| Compound | Space group | Theory | Result |
|---|---|---|---|
| Y2CuZn4Al3 | P-4m2 | DFT-r2SCAN | energy above hull 71 meV/atom; cohesive energy 3.26 eV/atom; states at Fermi level 0.32 per eV per atom; unenhanced Sommerfeld coefficient 7.6 mJ/(mol K²); density 5.41 g/cm³ |
| tetragonal Al4ZnPt3Y2 | P-4m2, #115 | DFT-r2SCAN | energy above hull 33 meV/atom; cohesive energy 5.15 eV/atom; states at Fermi level 0.58 per eV per atom; unenhanced Sommerfeld coefficient 13.7 mJ/(mol K²); density 8.48 g/cm³; formation energy with spin-orbit coupling -1.034 eV/atom |
| orthorhombic AgNTe2 | Cmmm, #65 | r²SCAN+rVV10 | energy above hull 105 meV/atom; cohesive energy 3.18 eV/atom; states at Fermi level 0.32 per eV per atom; unenhanced Sommerfeld coefficient 3.00 mJ/(mol K²); density 5.15 g/cm³; formation energy with spin-orbit coupling 0.058 eV/atom |
| tetragonal Ba5P | P4/mmm, #123 | DFT-r2SCAN | energy above hull 67 meV/atom; cohesive energy 2.71 eV/atom; states at Fermi level 0.48 per eV per atom; unenhanced Sommerfeld coefficient 6.72 mJ/(mol K²); density 3.75 g/cm³ |
| monoclinic Zr2ScK3S6 | C2/m, #12 | DFT-r2SCAN | energy above hull 13 meV/atom; cohesive energy 4.81 eV/atom; states at Fermi level 0.41 per eV per atom; unenhanced Sommerfeld coefficient 11.5 mJ/(mol K²); density 3.28 g/cm³ |
| AgAu2GeS4 | I222 | r²SCAN+rVV10 | energy above hull 99 meV/atom; cohesive energy 3.52 eV/atom; states at Fermi level 0.68 per eV per atom; unenhanced Sommerfeld coefficient 12.88 mJ/(mol K²); density 6.81 g/cm³; formation energy with spin-orbit coupling -0.118 eV/atom |
| orthorhombic Zn3Pt5La2 | Ibam, #72 | DFT-r2SCAN | energy above hull 71 meV/atom; cohesive energy 4.96 eV/atom; states at Fermi level 0.28 per eV per atom; unenhanced Sommerfeld coefficient 6.7 mJ/(mol K²); density 12.5 g/cm³; formation energy with spin-orbit coupling -0.860 eV/atom |
| rhombohedral Rh3NiLa2 | R-3m, #166 | DFT-r2SCAN | energy above hull 0.0 meV/atom; cohesive energy 5.46 eV/atom; states at Fermi level 0.52 per eV per atom; unenhanced Sommerfeld coefficient 7.32 mJ/(mol K²); density 9.91 g/cm³ |